First-principles data

MoTeO6 [R-3]; DFT (r2SCAN); unit cell volume (hexagonal axes) 289.7 Å³; number of atoms in the cell 24; volume per atom 12.07 Å³
NaScSe2 [P-3m1]; BEEF-vdW; unit cell volume 95.26 Å³; number of atoms in the cell 4
Cu2MgHfS4 [P-3m1, #164]; MACE-MPA-0 (machine-learned potential); unit cell volume 167.7 Å³; number of formula units Z 1
Ti4AuGaC2 [P-6m2, #187]; AM05; unit cell volume 107.1 Å³; number of formula units Z 1
Cu2MnBr6 [C2/m, #12]; r2SCAN+U+rVV10; unit cell volume (Z = 2) 436.0 Å³; volume per atom 24.22 Å³
Sr5N2S2 [C2/m, #12]; DFT (r2SCAN); unit cell volume 453.3 Å³; number of atoms in the cell 18; volume per atom 25.19 Å³
AuCoF6 [P-1, #2]; r2SCAN+rVV10; unit cell volume (8 atoms) 104.1 Å³
Y3Pd2Ga7 [Cmmm]; DFT (r2SCAN); unit cell volume 464.4 Å³; number of formula units Z 2; volume per atom 19.35 Å³
Ga4NPAs2 [I-4, #82]; GFN1-xTB (tight binding); unit cell volume (Z = 2) 324.4 Å³
YCuPb [P63mc]; DFT-PBE; unit cell volume (Z = 2) 137.1 Å³
KCaSb [P63/mmc]; DFT-PBEsol; unit cell volume (Z = 2) 186.4 Å³
CsReBrCl3 [Ama2, #40]; r2SCAN+rVV10; unit cell volume 2143 Å³; number of formula units Z 12